Within r²SCAN shifted to the HSE06 gap, bismuth oxide fluoride (space group Pnma) is found to have an onset of direct absorption at 1 per μm of 4.56 eV, a computed onset above band gap of 0.17 eV, an onset of direct absorption at 10 per μm of 5.29 eV, a direct absorption at 589 nm of 0.00 per μm and an efficiency of an ideal solar cell 0.5 μm thick by direct absorption of 0.0 %.
Within r²SCAN shifted to the HSE06 gap, Cs3Rb2PuF9 (space group P-3m1) is found to have an onset of direct absorption at 1 per μm of 5.10 eV, a computed onset above band gap of 1.15 eV, an onset of direct absorption at 10 per μm of 7.74 eV, a direct absorption at 589 nm of 0.00 per μm and an efficiency of an ideal solar cell 0.5 μm thick by direct absorption of 0.0 %.
LiBiCu2O4 (space group P4/nmm) was studied in r²SCAN shifted to the HSE06 gap, where its onset of direct absorption at 1 per μm equals 3.06 eV, its computed onset above band gap equals 0.17 eV, its onset of direct absorption at 10 per μm equals 3.11 eV, its direct absorption at 589 nm equals 0.00 per μm and its efficiency of an ideal solar cell 0.5 μm thick by direct absorption equals 3.6 %.
Within r²SCAN shifted to the HSE06 gap, LiAm(CO3)2 (space group C2/c) is found to have an onset of direct absorption at 1 per μm of 3.50 eV, a computed onset above band gap of 0.12 eV, an onset of direct absorption at 10 per μm of 3.66 eV, a direct absorption at 589 nm of 0.00 per μm and an efficiency of an ideal solar cell 0.5 μm thick by direct absorption of 1.3 %.
Within r²SCAN shifted to the HSE06 gap+SOC, CsBiIn2Cl6 (space group R3) is found to have an onset of direct absorption at 1 per μm of 2.77 eV, a computed onset above band gap of 0.02 eV, an onset of direct absorption at 10 per μm of 3.84 eV, a direct absorption at 589 nm of 0.00 per μm and an efficiency of an ideal solar cell 0.5 μm thick by direct absorption of 6.6 %.
Na3AsOS3 (space group Cmc2_1) was studied in r²SCAN shifted to the HSE06 gap, where its onset of direct absorption at 1 per μm equals 3.67 eV, its computed onset above band gap equals 0.26 eV, its onset of direct absorption at 10 per μm equals 4.03 eV, its direct absorption at 589 nm equals 0.00 per μm and its efficiency of an ideal solar cell 0.5 μm thick by direct absorption equals 0.7 %.
SrAuO2 (space group C2/m) was studied in r²SCAN shifted to the HSE06 gap, where its onset of direct absorption at 1 per μm equals 3.02 eV, its computed onset above band gap equals 0.14 eV, its onset of direct absorption at 10 per μm equals 3.13 eV, its direct absorption at 589 nm equals 0.00 per μm and its efficiency of an ideal solar cell 0.5 μm thick by direct absorption equals 4.4 %.
RbNaPuCl6 (space group P-31c) was studied in r²SCAN+rVV10 shifted to the HSE06 gap, where its onset of direct absorption at 1 per μm equals 3.04 eV, its computed onset above band gap equals 0.09 eV, its onset of direct absorption at 10 per μm equals 4.15 eV, its direct absorption at 589 nm equals 0.00 per μm and its efficiency of an ideal solar cell 0.5 μm thick by direct absorption equals 1.8 %.
Within r²SCAN+rVV10 shifted to the HSE06 gap, Al(NH3)2F3 (space group C2/m) is found to have an onset of direct absorption at 1 per μm of 8.20 eV, a computed onset above band gap of 0.05 eV, an onset of direct absorption at 10 per μm of 9.77 eV, a direct absorption at 589 nm of 0.00 per μm and an efficiency of an ideal solar cell 0.5 μm thick by direct absorption of 0.0 %.
NaLiHfBr6 (space group P-31c) was studied in r²SCAN+rVV10 shifted to the HSE06 gap, where its onset of direct absorption at 1 per μm equals 4.44 eV, its computed onset above band gap equals 0.05 eV, its onset of direct absorption at 10 per μm equals 4.56 eV, its direct absorption at 589 nm equals 0.00 per μm and its efficiency of an ideal solar cell 0.5 μm thick by direct absorption equals 0.0 %.
Within r²SCAN shifted to the HSE06 gap, potassium hexafluorogallate (space group P2_1/c) is found to have an onset of direct absorption at 1 per μm of 8.89 eV, a computed onset above band gap of 0.38 eV, an onset of direct absorption at 10 per μm of 9.28 eV, a direct absorption at 589 nm of 0.00 per μm and an efficiency of an ideal solar cell 0.5 μm thick by direct absorption of 0.0 %.
Within r²SCAN shifted to the HSE06 gap+SOC, TlBe2F5 (space group C2/c) is found to have an onset of direct absorption at 1 per μm of 6.39 eV, a computed onset above band gap of 0.65 eV, an onset of direct absorption at 10 per μm of 6.40 eV, a direct absorption at 589 nm of 0.00 per μm and an efficiency of an ideal solar cell 0.5 μm thick by direct absorption of 0.0 %.
KLiTe (space group P4/nmm) was studied in r²SCAN+rVV10 shifted to the HSE06 gap, where its onset of direct absorption at 1 per μm equals 3.41 eV, its computed onset above band gap equals 0.05 eV, its onset of direct absorption at 10 per μm equals 3.99 eV, its direct absorption at 589 nm equals 0.00 per μm and its efficiency of an ideal solar cell 0.5 μm thick by direct absorption equals 1.6 %.
Fr2GeF6 (space group P-3m1) was studied in r²SCAN shifted to the HSE06 gap, where its onset of direct absorption at 1 per μm equals 8.48 eV, its computed onset above band gap equals 0.28 eV, its onset of direct absorption at 10 per μm equals 9.10 eV, its direct absorption at 589 nm equals 0.00 per μm and its efficiency of an ideal solar cell 0.5 μm thick by direct absorption equals 0.0 %.
C16H15Br3S2 (space group P-1) was studied in r²SCAN+rVV10 shifted to the HSE06 gap, where its onset of direct absorption at 1 per μm equals 3.41 eV, its computed onset above band gap equals 0.00 eV, its onset of direct absorption at 10 per μm equals 3.45 eV, its direct absorption at 589 nm equals 0.00 per μm and its efficiency of an ideal solar cell 0.5 μm thick by direct absorption equals 1.7 %.
RbAg(NO3)2 (space group P2_1/c) was studied in r²SCAN shifted to the HSE06 gap, where its onset of direct absorption at 1 per μm equals 4.47 eV, its computed onset above band gap equals 0.14 eV, its onset of direct absorption at 10 per μm equals 4.77 eV, its direct absorption at 589 nm equals 0.00 per μm and its efficiency of an ideal solar cell 0.5 μm thick by direct absorption equals 0.0 %.
Within r²SCAN shifted to the HSE06 gap, NaEr(SO4)2 (space group P21/m) (remark: 4f levels left out) is found to have an onset of direct absorption at 1 per μm of 7.93 eV, a computed onset above band gap of 0.18 eV, an onset of direct absorption at 10 per μm of 8.09 eV, a direct absorption at 589 nm of 0.00 per μm and an efficiency of an ideal solar cell 0.5 μm thick by direct absorption of 0.0 %.
C8H12Cu2O8P2 (space group P2_1/c) was studied in r²SCAN+rVV10 shifted to the HSE06 gap, where its onset of direct absorption at 1 per μm equals 3.05 eV, its computed onset above band gap equals 0.05 eV, its onset of direct absorption at 10 per μm equals 5.52 eV, its direct absorption at 589 nm equals 0.00 per μm and its efficiency of an ideal solar cell 0.5 μm thick by direct absorption equals 3.9 %.
Ba2Pb(OH)6 (space group R-3) was studied in r²SCAN+rVV10 shifted to the HSE06 gap, where its onset of direct absorption at 1 per μm equals 4.50 eV, its computed onset above band gap equals 0.52 eV, its onset of direct absorption at 10 per μm equals 4.53 eV, its direct absorption at 589 nm equals 0.00 per μm and its efficiency of an ideal solar cell 0.5 μm thick by direct absorption equals 0.0 %.
Gd2W2O9 (space group Cmcm) was studied in r²SCAN shifted to the HSE06 gap, where its onset of direct absorption at 1 per μm equals 4.02 eV, its computed onset above band gap equals 0.41 eV, its onset of direct absorption at 10 per μm equals 4.42 eV, its direct absorption at 589 nm equals 0.00 per μm and its efficiency of an ideal solar cell 0.5 μm thick by direct absorption equals 0.1 %.
Within r²SCAN+rVV10 shifted to the HSE06 gap, C20H26N10O14 (space group P-1) is found to have an onset of direct absorption at 1 per μm of 2.97 eV, a computed onset above band gap of 0.02 eV, an onset of direct absorption at 10 per μm of 3.03 eV, a direct absorption at 589 nm of 0.00 per μm and an efficiency of an ideal solar cell 0.5 μm thick by direct absorption of 5.0 %.
Within r²SCAN+U shifted to the HSE06 gap, β′-lithium nickel phosphate is found to have an onset of direct absorption at 1 per μm of 5.55 eV, a computed onset above band gap of 0.47 eV, an onset of direct absorption at 10 per μm of 6.03 eV, a direct absorption at 589 nm of 0.00 per μm and an efficiency of an ideal solar cell 0.5 μm thick by direct absorption of 0.0 %.
Ba2CrO4 (space group P2_1/m) was studied in r²SCAN+U shifted to the HSE06 gap, where its onset of direct absorption at 1 per μm equals 3.48 eV, its computed onset above band gap equals 0.02 eV, its onset of direct absorption at 10 per μm equals 3.58 eV, its direct absorption at 589 nm equals 0.00 per μm and its efficiency of an ideal solar cell 0.5 μm thick by direct absorption equals 1.3 %.
Al3O4F (space group Cc) was studied in r²SCAN shifted to the HSE06 gap, where its onset of direct absorption at 1 per μm equals 7.58 eV, its computed onset above band gap equals 0.18 eV, its onset of direct absorption at 10 per μm equals 8.72 eV, its direct absorption at 589 nm equals 0.00 per μm and its efficiency of an ideal solar cell 0.5 μm thick by direct absorption equals 0.0 %.